DFT results

Within r2SCAN+rVV10, CdBaSiSe₄ (Ama2) is found to have a distance to the next valence band of 0.03 eV. Within r2SCAN, Pt₂CdK₂O₆ (C2/m) is found to have a distance to the next valence band of 0.25 eV. Within r2SCAN, Tl₂LiAsF₆ (Fm3̄m) is found to have a distance to the next valence band of 0.66 eV. Within r2SCAN, Pt₂TlS₃ (P3̄m1) is found to have a distance to the next valence band of 0.28 eV. BaCaCr2O8 (P-3m1) was studied in r2SCAN, where its distance to the next valence band equals 0.05 eV. Within r2SCAN+rVV10, ThLaN₂I (P2₁/m) is found to have a distance to the next valence band of 0.16 eV. TlAlP2S7 (C2) was studied in r2SCAN, where its distance to the next valence band equals 0.27 eV. Within r2SCAN, Zn3OF4 (Cc) is found to have a distance to the next valence band of 0.04 eV. Within r2SCAN, brownmillerite In₂Sr₂O₅ is found to have a distance to the next valence band of 0.68 eV. AgZn2GaO4 (I-42m) was studied in r2SCAN, where its distance to the next valence band equals 0.35 eV. PtNa₂H₈ (C2/m) was studied in r2SCAN, where its distance to the next valence band equals 0.00 eV. Within r2SCAN, Nb₁₃KO₃₃ (C2/m) is found to have a distance to the next valence band of 0.21 eV. Within r2SCAN+rVV10, KNaZnTe2 (C2/c) is found to have a distance to the next valence band of 0.12 eV. Within r2SCAN+rVV10, Tl₂Se₃ (C2/c) is found to have a distance to the next valence band of 0.09 eV. Within r2SCAN+rVV10, BiCuS2 (Pnma) is found to have a distance to the next valence band of 0.00 eV. C₇H₈N₂S (P2₁/c) was studied in r2SCAN+rVV10, where its distance to the next valence band equals 0.00 eV. PdCs₂I₃Br (Amm2) was studied in r2SCAN+rVV10, where its distance to the next valence band equals 0.08 eV. Within r2SCAN+rVV10, C₈H₁₈Si₂ (P2₁/c) is found to have a distance to the next valence band of 0.00 eV. Cs2LiTlBr6 (Fm-3m) was studied in r2SCAN+rVV10, where its distance to the next valence band equals 0.00 eV. Ba₆TeSe₂S₃ (C2/m) was studied in r2SCAN+rVV10, where its distance to the next valence band equals 0.11 eV. PtErF₇ (P2₁/c) was studied in r2SCAN, where its distance to the next valence band equals 0.00 eV. Within r2SCAN+rVV10, C₃H₇O₅P (P2₁/c) is found to have a distance to the next valence band of 0.00 eV. Ca₂Se₃O₈ (P1̄) was studied in r2SCAN, where its distance to the next valence band equals 0.01 eV. Li6RuH8 (Fm-3m) was studied in r2SCAN, where its distance to the next valence band equals 0.21 eV.